Simulation summary

ytterbium rhodium silicide (#139) by r²SCAN -> sizes of spin moments (with spin-orbit coupling, Yb) 0.13 μB, net spin moment (with spin-orbit coupling) 0.14 μB per formula unit
film of Fd$\bar{3}$m TiW(110) [bcc (110)] on F$\bar{4}$3m AlSb(110) by r²SCAN+rVV10 -> shortest distance across 2.61 Å, interface dipole 0.516 eV